Rh3PdB2 (space group Pm) | DFT (r2SCAN) | lightness (L*): 78 | CIELAB red-green coordinate a*: 0.00 | b*: 7 | C*: 7
cobalt platinum oxide (Co$_{2}$Pt$_{3}$O$_{8}$) (space group P4$_{3}$32, No. 212) | DFT (r2SCAN) | shear modulus of elasticity: 47 GPa | tensile modulus: 126 GPa
intermetallic Y$_{2}$Pd$_{4}$ZnGa$_{3}$ (space group P-4m2, No. 115) | DFT (r2SCAN) | plasma frequency: 4.73 eV | Fermi velocity v$_{F}$ (rms): 5.68 ×10⁵ m/s | ρλ: 13.1 ×10⁻¹⁶ Ω m² | ħω_p,min: 3.81 eV | maximum plasma energy ħω_p: 5.13 eV | resistivity × MFP along the best axis: 10.9 ×10⁻¹⁶ Ω m²
PuBr3-type dysprosium chloride, at 600 kelvin | r²SCAN+rVV10 | heat-carrier mean free path (median): 11 nm | median group velocity of heat-carrying phonons: 2.2 km s⁻¹ | median lifetime of heat-carrying phonons: 4.8 ps
CuGa2Te4 (space group I-4), (001) surface | RPBE (remark: relaxed again to a volume 10% larger than its try's) | H adsorption energy (RPBE): 0.36 eV | RPBE E$_{ad}$(OH): 0.13 eV | RPBE ΔΔE_ads (H − OH): 0.23 eV
CdAl$_{4}$As$_{4}$S (space group R3m, No. 160), temperature: 300, mass of: Cd, mass: 200.6 | Boltzmann equation in the hybrid HSE06, with Cd's mass set to 200.6 | ⟨κ$_{l}$⟩ (300 K, BTE, HSE06, one element assigned a different mass): 17.22 W/m·K | lattice thermal conductivity along the most conductive direction at 300 K from the Boltzmann transport equation (HSE06, atomic mass of one element changed): 23.19 W/m·K | smallest eigenvalue of κ$_{lat}$ (HSE06, phonon BTE, T = 300 K, one element's mass altered): 5.27 W/m·K | lattice thermal conductivity anisotropy ratio κ$_{max}$/κ$_{min}$ at 300 K (BTE, HSE06, one element's mass changed): 4.40 | HSE06-BTE mean phonon thermal conductivity κ$_{ph}$ at 300 K with no isotope disorder and the mass of one element substituted: 17.46 W/m·K | average phonon linewidth-to-frequency ratio at 300 K from the HSE06 Boltzmann transport equation with the mass of one element altered: 0.50 %
gadolinium manganese iodide (Gd$_{3}$MnI$_{3}$) (space group P2$_{1}$/m, No. 11) | r²SCAN+rVV10 | 5d-projected local density of states at the Fermi level per eV per gadolinium atom: 0.43 | 4f-projected local density of states at the Fermi level per eV per gadolinium atom: 0.036 | 3d-projected local density of states at the Fermi level per eV per manganese atom: 0.15 | 5p-projected local density of states at the Fermi level per eV per iodine atom: 0.038
rubidium rhodium fluoride (Rb$_{6}$RhF$_{12}$) (space group P-1, No. 2) | r²SCAN shifted to the HSE06 gap | static index of refraction (electronic only): 1.54 | electronic part of the relative permittivity (ε$_{el}$): 2.37 | refractive index at a wavelength of 589 nm: 1.60 | optical birefringence (λ → ∞): 0.105 | E$_{onset}$ (direct absorption, α = 1/μm): 2.34 eV
calcium gallium phosphide (Ca$_{3}$Ga$_{2}$P$_{4}$) (space group C2/c, No. 15), phosphorus vacancy (VP), 8f (0.15, 0.09, 0.94), growth conditions giving the lowest defect formation energy | r²SCAN with HSE06 band edges (remark: further charges may be stable) | formation energy in the -3 charge state with the Fermi level at the valence band maximum: 5.95 eV
magnesium cadmium arsenide (MgCd$_{2}$As$_{2}$) (space group P-3m1, No. 164) | HSE06 with spin-orbit coupling | calculated bandgap energy: 0.5 eV
yttrium rhodium carbide (Y$_{6}$Rh$_{2}$C) (space group P2$_{1}$/c, No. 14) | DFT (r2SCAN) | V$_{zz}$(Rh): 10.0 ×10²¹ V/m² | asymmetry parameter of the electric field gradient at Rh: 0.39 | V$_{zz}$(C): 0.40 ×10²¹ V/m² | asymmetry parameter of the electric field gradient at C: 0.92
palladium platinum selenide (PdPt$_{4}$Se$_{8}$) (space group R-3m, No. 166) | DFT (r2SCAN) | formation energy: -0.4 eV per atom
Sr$_{2}$N$_{2}$Br (space group C2/c, No. 15) | DFT (r2SCAN) | E_above_hull: 3 meV atom⁻¹ | crystal binding energy relative to isolated atoms: 4.16 eV per atom | crystallographic density D$_{x}$: 4.42 g/cm³
CoInCr4Se8 (space group F-43m), at 300 K | DFT (r2SCAN) | frequency at which the normalised accumulated lattice thermal conductivity for 100 nm crystallites reaches 50%: 49 cm^-1 | frequency at which the normalised accumulated lattice thermal conductivity for 100 nm crystallites reaches 90%: 141 cm^-1
Cu$_{6}$Se$_{2}$S (space group C2/m, No. 12) | DFT (r2SCAN) | resistivity–mean free path product along the worst axis: 551 ×10⁻¹⁶ Ω m²
intermetallic Hf$_{3}$Ir$_{2}$Sn$_{3}$ (space group P-62m, No. 189) | DFT (r2SCAN) | Bader volume averaged over Hf sites: 13.8 Å³ | Bader volume averaged over Ir sites: 23.2 Å³ | Bader volume averaged over Sn sites: 23.6 Å³
HZO (space group Pc, No. 7), hydrogen–vacancy complex (H$_{\mathrm{i}}$–V$_{\mathrm{Zr}}$), ordered alloy phase | PBE0 (remark: the host may rearrange around v_Zr–H_i(0); the host may rearrange around v_Zr(-1); v_Zr can rearrange into a lower defect) | association energy for V$_{\mathrm{Zr}}$′ + H$_{\mathrm{i}}^{•}$ ⇌ (V$_{\mathrm{Zr}}$–H$_{\mathrm{i}}$)$^{×}$ (positive means attraction): 1.54 eV
zirconium tin germanide (Zr$_{8}$Sn$_{3}$Ge) (space group P422, No. 89) | DFT (r2SCAN) | lowest zone-centre optic mode frequency (negative when imaginary): 83.75 cm^-1
TlSr$_{2}$MnMoReO$_{12}$ (space group C2/c, No. 15) | DFT (r2SCAN) | magnetization M: 0.0 μB per atom
Cs$_{5}$At$_{2}$Cl$_{3}$ (space group C2/m, No. 12) | r²SCAN+rVV10 | V$_{zz}$(At): 1.08 ×10²¹ V/m² | asymmetry parameter of the electric field gradient at At: 0.92
V3Au2 (space group I4/mmm) | DFT (r2SCAN) | DOS at the Fermi level: 0.68 per eV per atom
F-43m AlAs(110)/I-42d CuInSe$_{2}$(110) junction, fit 2 | r²SCAN+rVV10 with dielectric-dependent hybrid r²SCAN band edges (remark: this method missed its lab check) | valence-band offset (AlAs minus CuInSe$_{2}$): -0.47 eV | conduction-band offset (AlAs minus CuInSe$_{2}$): 0.99 eV
palladium sulfide (Pd$_{3}$S) (space group Cmcm, No. 63), (112) surface, terminated by Pd over S, Pd and 2 Pd | DFT (r2SCAN) | half the trace of the surface stress tensor (tensile positive): 0.5 N/m
potassium silver fluoride (KAg$_{4}$F$_{7}$) (space group Cm, No. 8) | DFT (r2SCAN) | hole mass 24° off [101]: 4.8 mₑ | hole mass 4° off [10−1]: 7.2 mₑ | hole effective mass along [010]: 15 mₑ